Calculated properties

Crystal & Symmetry & Theory & L* value & CIELAB red-green coordinate a* & CIELAB yellow-blue coordinate b* & Metric chroma C*_ab \\
\hline
Sr2IrAgN & P4/mmm & r2SCAN meta-GGA & 76 & 1 & 5 & 5 \\
ZnLa6N2 & I4/mmm & r²SCAN+rVV10 & 82 & 1 & 10 & 10 \\
YSbS & P4/nmm & r2SCAN meta-GGA & 69 & 4 & -2 & 4 \\
IrCoHf2 & P4/mmm & r2SCAN meta-GGA & 73 & -2 & 3 & 3 \\
Ag2MgSr5 & I4/mcm & r2SCAN meta-GGA & 88 & 0.00 & 8 & 8 \\
YPdPtAg & Pmmm & r2SCAN meta-GGA & 79 & 3 & 1 & 3 \\
Ir3ZrCa2 & P63/mmc & r2SCAN meta-GGA & 79 & 0.00 & 7 & 7 \\
SnInIrSr & R3m & r2SCAN meta-GGA & 78 & -5 & 14 & 15 \\
ZnPdCoZr & F-43m & r2SCAN meta-GGA & 77 & -2 & 7 & 7 \\
InAuHf6 & Pm-3 & r2SCAN meta-GGA & 85 & -1 & 8 & 8 \\
La2Ni2Ru & C2/c & r2SCAN meta-GGA & 80 & 1 & 2 & 2 \\
LaMg9Ag2 & I41/amd & r2SCAN meta-GGA & 86 & 3 & 2 & 4 \\